First-principles data

- Bi2BeB2O7 (P-421m): r2SCAN+rVV10 with the gap of HSE06, with independent particles max. principal optical refractive index extrapolated to zero photon energy 2.18, single-oscillator energy E0 8.4 eV
- zinc-blende beryllium sulfide (F-43m): r2SCAN+rVV10 with the gap of HSE06, with independent particles max. principal optical refractive index extrapolated to zero photon energy 2.22, single-oscillator energy E0 8.8 eV